{"compound": "GeAs", "space_group": "R-3m", "method": "r2SCAN+rVV10", "energy above hull [meV/atom]": 31, "cohesive energy [eV/atom]": 3.59, "states at Fermi level [per eV per atom]": 0.04, "unenhanced Sommerfeld coefficient [mJ/(mol K²)]": 0.20, "density [g/cm³]": 5.09, "expt.": "GeAs (tetragonal high-pressure phase (distorted NaCl), quenched, I4mm): density 6.1 g/cm³ (X-ray density)"}
{"compound": "YPd2Ge", "space_group": "Pnma", "method": "DFT-r2SCAN", "energy above hull [meV/atom]": 0.0, "cohesive energy [eV/atom]": 4.99, "states at Fermi level [per eV per atom]": 0.34, "unenhanced Sommerfeld coefficient [mJ/(mol K²)]": 3.16, "density [g/cm³]": 8.53}
{"compound": "Ag3Mg7", "space_group": "C2/m", "method": "DFT-r2SCAN", "energy above hull [meV/atom]": 22, "cohesive energy [eV/atom]": 2.18, "states at Fermi level [per eV per atom]": 0.26, "unenhanced Sommerfeld coefficient [mJ/(mol K²)]": 6.1, "density [g/cm³]": 4.18}
{"compound": "Ga2PdMgSc4", "space_group": "R-3m", "method": "DFT-r2SCAN", "energy above hull [meV/atom]": 33, "cohesive energy [eV/atom]": 4.05, "states at Fermi level [per eV per atom]": 0.42, "unenhanced Sommerfeld coefficient [mJ/(mol K²)]": 7.84, "density [g/cm³]": 4.84}
{"compound": "Pt2NiTa", "space_group": "Pmmn", "method": "DFT-r2SCAN", "energy above hull [meV/atom]": 0.0, "cohesive energy [eV/atom]": 6.69, "states at Fermi level [per eV per atom]": 0.47, "unenhanced Sommerfeld coefficient [mJ/(mol K²)]": 4.48, "density [g/cm³]": 18.06, "formation energy with spin-orbit coupling [eV/atom]": -0.694}
{"compound": "CuMgIn4S8", "space_group": "R3m", "method": "DFT-r2SCAN", "energy above hull [meV/atom]": 48, "cohesive energy [eV/atom]": 3.57, "states at Fermi level [per eV per atom]": 0.33, "unenhanced Sommerfeld coefficient [mJ/(mol K²)]": 10.9, "density [g/cm³]": 4.41}
{"compound": "AuPt9Mg2", "space_group": "P4/mmm", "method": "DFT-r2SCAN", "energy above hull [meV/atom]": 25, "cohesive energy [eV/atom]": 5.24, "states at Fermi level [per eV per atom]": 0.86, "unenhanced Sommerfeld coefficient [mJ/(mol K²)]": 24.2, "density [g/cm³]": 18.02, "formation energy with spin-orbit coupling [eV/atom]": -0.388}
{"compound": "Bi2Pd9Ti", "space_group": "P4/mmm", "method": "DFT-r2SCAN", "energy above hull [meV/atom]": 27, "cohesive energy [eV/atom]": 4.20, "states at Fermi level [per eV per atom]": 0.68, "unenhanced Sommerfeld coefficient [mJ/(mol K²)]": 19.2, "density [g/cm³]": 11.99, "formation energy with spin-orbit coupling [eV/atom]": -0.323}
{"compound": "Co3ZnGa2", "space_group": "P4/mmm", "method": "DFT-r2SCAN", "energy above hull [meV/atom]": 33, "cohesive energy [eV/atom]": 3.67, "states at Fermi level [per eV per atom]": 0.35, "unenhanced Sommerfeld coefficient [mJ/(mol K²)]": 4.98, "density [g/cm³]": 9.01}
{"compound": "Ba2FeRhO6", "space_group": "Fm-3m", "method": "r2SCAN+U", "energy above hull [meV/atom]": 9, "states at Fermi level [per eV per atom]": 0.29, "unenhanced Sommerfeld coefficient [mJ/(mol K²)]": 6.7, "density [g/cm³]": 6.82}
{"compound": "ZnPtMg6", "space_group": "I4/mmm", "method": "DFT-r2SCAN", "energy above hull [meV/atom]": 65, "cohesive energy [eV/atom]": 2.45, "states at Fermi level [per eV per atom]": 0.28, "unenhanced Sommerfeld coefficient [mJ/(mol K²)]": 5.36, "density [g/cm³]": 4.42, "formation energy with spin-orbit coupling [eV/atom]": -0.266}
{"compound": "SrAu6InSb2", "space_group": "Cmcm", "method": "DFT-r2SCAN", "energy above hull [meV/atom]": 52, "cohesive energy [eV/atom]": 3.30, "states at Fermi level [per eV per atom]": 0.24, "unenhanced Sommerfeld coefficient [mJ/(mol K²)]": 5.7, "density [g/cm³]": 11.45, "formation energy with spin-orbit coupling [eV/atom]": -0.316}
{"compound": "In3Ni12Cr", "space_group": "P4/mmm", "method": "DFT-r2SCAN", "energy above hull [meV/atom]": 59, "cohesive energy [eV/atom]": 4.18, "states at Fermi level [per eV per atom]": 0.81, "unenhanced Sommerfeld coefficient [mJ/(mol K²)]": 30.4, "density [g/cm³]": 9.37}
{"compound": "CuNi14Ta", "space_group": "P4/mmm", "method": "DFT-r2SCAN", "energy above hull [meV/atom]": 54, "cohesive energy [eV/atom]": 4.84, "states at Fermi level [per eV per atom]": 1.12, "unenhanced Sommerfeld coefficient [mJ/(mol K²)]": 42.2, "density [g/cm³]": 10.08, "formation energy with spin-orbit coupling [eV/atom]": -0.033}
{"compound": "In2PdGd", "space_group": "Cmcm", "method": "DFT-r2SCAN", "energy above hull [meV/atom]": 0.0, "cohesive energy [eV/atom]": 3.97, "states at Fermi level [per eV per atom]": 0.42, "unenhanced Sommerfeld coefficient [mJ/(mol K²)]": 4.00, "density [g/cm³]": 9.19}
{"compound": "Rh5Nb4Ti", "space_group": "P4/mmm", "method": "DFT-r2SCAN", "energy above hull [meV/atom]": 23, "cohesive energy [eV/atom]": 6.29, "states at Fermi level [per eV per atom]": 0.73, "unenhanced Sommerfeld coefficient [mJ/(mol K²)]": 17.3, "density [g/cm³]": 10.04}